Simulation summary

compound; symmetry; functional; result
TiNb2Rh3; P4/mmm; r²SCAN+rVV10; unit cell volume (6 atoms) 91.24 Å³
Ga4NSb2As; I-42m; PBEsol; "unit cell volume 349.2 Å³; number of atoms in the cell 16; volume per atom 21.82 Å³"
orthorhombic MnSn2TaO8; #35; r2SCAN; unit-cell volume (Z = 2) 280.7 Å³
rhombohedral Sr4NiRe2O12; #166; r2SCAN; "cell volume V (hexagonal axes) 705.1 Å³; number of atoms in the cell 57"